Calculated properties

| Crystal | Symmetry | Functional | Remark | Result |
|---|---|---|---|---|
| non-crystalline 53.8Ta$_2$O$_5$·46.2SiO$_2$ | - | r²SCAN+rVV10 | a learned potential made the glass | gravimetric density 6.036 g/cm^3; E-modulus 91.143 GPa; mean cation coordination number 5.139; average nearest-neighbor bond length 1.866 Å; energy of formation ΔE$_f$ -3.008 eV atom⁻¹ |
| Ba$_2$MgBi$_2$ | Cmc2$_1$ | HSE06 + spin-orbit coupling | - | S$_{undoped}$(300 K) with DOS scattering -723 uV/K; S$_{undoped}$(600 K) with DOS scattering -358 uV/K; S$_{undoped}$(900 K) with DOS scattering -227 uV/K |
| Zr3GeO8 | P-43m | r2SCAN | - | average sound velocity v$_m$ 4.53 km s⁻¹; highest acoustic velocity v$_{max}$ over all propagation directions 8.10 km s⁻¹; minimum sound velocity over all directions 3.80 km s⁻¹; polycrystalline acoustic impedance 47.3 MRayl; Cahill–Watson–Pohl κ$_L$,min at room temperature 1.38 W/m·K |
| K$_2$Pt(NO$_2$)$_3$Cl$_3$ | P2$_1$/m | r2SCAN | - | volumetric mass density 3.20 g/cm^3 |
| Sr$_2$InMoO$_6$ | P2$_1$/c | r²SCAN+U | - | minimum Mo–O interatomic distance 1.91 Å; minimum In–O interatomic distance 2.13 Å; minimum Sr–O interatomic distance 2.50 Å |
| MnPt$_{12}$Sn$_3$ | P4/mmm | r2SCAN | - | calculated electronic band gap E$_g$ with SOC included 0.00 eV |
| Ba$_3$Pd$_2$Bi$_4$ | C2/m | r²SCAN+rVV10 | - | Bader volume averaged over Ba sites 28.8 Å³; Bader volume averaged over Pd sites 22.5 Å³; Bader volume averaged over Bi sites 38.1 Å³ |
| Y$_6$IrSe$_5$ | C2/m | r²SCAN+rVV10 | - | intermediate-to-maximum principal plasma frequency ratio 0.99; solar absorption efficiency of a flat surface 63 %; daylight transmittance at a film thickness of 10 nm 58 %; Q$_{LSP}$ (−ε′/ε″) at 633 nm 0.00; R at 633 nm 33 %; reflectance difference between polarizations at 633 nm 11 points |